Calculated properties

Compound & Space group & Method & Remark & Result \\
\hline
MoAsF & R3m, No. 160 & PBE+D3(BJ) & - & unit cell volume (hexagonal axes, Z = 3) 143.6 Å³ \\
Ti2TaMo3 & Pm & SOGGA & - & unit cell volume (Z = 1) 94.21 Å³ \\
Ni2WO6 & P3 & r2SCAN+U & - & unit cell volume (Z = 4) 472.7 Å³; volume per atom 13.13 Å³ \\
BiScAl2O6 & P2_1/c, No. 14 & DFT (PBEsol) & - & unit cell volume 237.3 Å³; number of atoms in the cell 20 \\
AgMg2InS4 & Cm, No. 8 & r2SCAN+rVV10 & - & unit cell volume (Z = 2) 372.6 Å³ \\
Ca4HfN4 & P-1 & DFT (PBE) & - & unit cell volume (Z = 2) 306.5 Å³ \\
K6ZnSe4 & P6_3mc, No. 186 & DFT (r2SCAN) & - & unit cell volume (Z = 2) 710.6 Å³ \\
wurtzite zinc telluride & - & DFT (PBEsol) & - & unit cell volume 111.8 Å³; number of atoms in the cell 4 \\
tungsten trisulfide & P4/ncc, No. 130 & DFT (PBEsol) & - & unit cell volume 385.0 Å³; number of atoms in the cell 16; volume per atom 24.06 Å³ \\
LaRh & P2_1/m, No. 11 & r2SCAN+SOC & - & unit cell volume (4 atoms) 94.45 Å³ \\
cubic antiperovskite Ca3SnN & - & DFT (r2SCAN) & - & unit cell volume 116.6 Å³; number of formula units Z 1 \\
chalcopyrite copper gallium diselenide & I-42d, No. 122 & MS1 & - & unit cell volume (16 atoms) 351.7 Å³ \\
Zr5WZn2 & I4/mmm, No. 139 & DFT (PBEsol) & - & unit cell volume 301.3 Å³; number of atoms in the cell 16 \\
W4GeSi7 & Pm, No. 6 & MACE-MPA-0 (machine-learned potential) & - & unit cell volume 164.5 Å³; number of formula units Z 1 \\
Nb2Fe & I4/mcm, No. 140 & SevenNet-l3i5 (machine-learned potential) & - & unit cell volume (12 atoms) 192.5 Å³ \\
Sn3As2S6 & P-3, No. 147 & MACE-MPA-0 (machine-learned potential) & - & unit cell volume (Z = 1) 291.8 Å³ \\
MgTiZrPd & Cmm2, No. 35 & DFT (PBEsol) & doubtful: it relaxed to a cell whose proportions differ from the given one's by over 8% & unit cell volume 146.6 Å³; number of atoms in the cell 8 \\
ZnPdNiIn & F-43m, No. 216 & BLYP & - & unit cell volume (16 atoms) 259.3 Å³ \\
ThAsN & P4/nmm, No. 129 & DFT (r2SCAN) & - & unit cell volume (6 atoms) 127.0 Å³ \\
VSn & P2_13, No. 198 & DFT (PBEsol) & - & unit cell volume 138.6 Å³; number of atoms in the cell 8; volume per atom 17.32 Å³ \\
Mg2ZnCrN4 & I-42m, No. 121 & r2SCAN+rVV10 & - & unit cell volume 186.2 Å³; number of atoms in the cell 16 \\
Ba2ScLiO4 & P4/mmm, No. 123 & SCAN+rVV10 & - & unit cell volume (Z = 1) 135.0 Å³ \\
TiRuRhIn & F-43m, No. 216 & PET-OMat-S (machine-learned potential) & - & unit cell volume (16 atoms) 251.7 Å³ \\
CaTiH6 & R-3m, No. 166 & hybrid DFT (HSE06) & - & unit cell volume (hexagonal axes, Z = 3) 236.7 Å³ \\
PbSnSeTe & P4/mmm & MACE-MPA-0 (machine-learned potential) & - & unit cell volume (Z = 1) 127.3 Å³ \\
KNaLa2V2O8 & P4/nmm & DFT (r2SCAN) & - & unit cell volume (28 atoms) 372.7 Å³; volume per atom 13.31 Å³ \\
Al3InN4 & P3m1, No. 156 & DFT (PBE) & - & unit cell volume 95.48 Å³; number of formula units Z 1 \\
LaScNpO6 & P-31c & DFT (r2SCAN) & - & unit cell volume (Z = 2) 269.8 Å³; volume per atom 14.99 Å³ \\
GdScSi & I4/mmm, No. 139 & SevenNet-l3i5 (machine-learned potential) & - & unit cell volume (12 atoms) 278.5 Å³ \\
TiWCrC3 & P3m1, No. 156 & DFT (PBEsol) & - & unit cell volume 57.11 Å³; number of atoms in the cell 6; volume per atom 9.518 Å³ \\
Zr2TiN2 & C2/m, No. 12 & DFT (PBEsol) & - & unit cell volume (20 atoms) 264.6 Å³ \\
ZnSnAsP & Cc & DFT (r2SCAN) & - & unit cell volume (16 atoms) 382.3 Å³ \\